Computed values

| Compound | Space group | System | Theory | Result |
|---|---|---|---|---|
| SrCaSi2 | Amm2, no. 38 | - | DFT (r2SCAN) | imaginary part of the dielectric constant due to interband transitions at 0.5 eV 11; imaginary part of the dielectric constant due to interband transitions at 0.75 eV 8.1; imaginary part of the dielectric constant due to interband transitions at 1 eV 9.8; imaginary part of the dielectric constant due to interband transitions at 1.25 eV 8.3; imaginary part of the dielectric constant due to interband transitions at 1.5 eV 5.7; imaginary part of the dielectric constant due to interband transitions at 2 eV 7.7 |
| Nb5MnRh4 | P4/mmm, no. 123 | - | PET-OMat-S (machine-learned potential) | atomic volume 16 Å³ per atom |
| WPd4Ag | Pmmm, no. 47 | - | DFT (r2SCAN) | DOS at the Fermi level 0.50 per eV per atom |
| AgAuCd2 | Fm-3m, no. 225 | Au-197 Mossbauer data | DFT (r2SCAN) | gold quadrupole splitting Δ 0.00 mm/s |
| RbMnPuS3 | Cmcm, no. 63 | - | hybrid DFT (HSE06) | calculated energy gap 1.7 eV |
| Hf2MoAu | Fm-3m, no. 225 | - | DFT (PBEsol) | frequency of the lowest Γ-point optical mode (negative values denote imaginary frequencies) 122.0 1/cm; electron-phonon coupling parameter 0.399; electronic mean free path at room temperature 5.486 nm |
| Ac2Lu4O8IBr | I4/mmm, no. 139 | - | MACE-MPA-0+D3(BJ) (machine-learned potential) | elastic constant C11 186.3 GPa; elastic constant C12 51.41 GPa; elastic constant C13 28.21 GPa; elastic constant C33 124.8 GPa; elastic constant C44 -23.66 GPa |
| Tl3Pu2TiTe6 | C2/m, no. 12 | - | hybrid DFT (HSE06) | calculated energy gap 0.8 eV |